Simulation summary

formula, space group, case, method, Sommerfeld parameter γ [mJ/(mol K²)], observed
gamma′-trinickel aluminide (Ni3Al), -, "[001] axis strained by +2%, remaining dimensions unchanged", PBEsol+DMFT, 22.292, "unstrained Ni3Al (Cu3Au type, Pm-3m): Sommerfeld coefficient = 10.74 ×10⁻⁴ k_B/K per atom (zero field, fit with spin-fluctuation term, low-temperature heat capacity)"
Sc2RuCd2, I4/mmm, -, PBEsol+DMFT, 5.595, -
infinite-layer SrCuO2, P4/mmm, external pressure of 4 GPa, PBEsol+DMFT, 2.856, -
CoNi3, Pmmn, -, PBEsol+DMFT, 105.08, -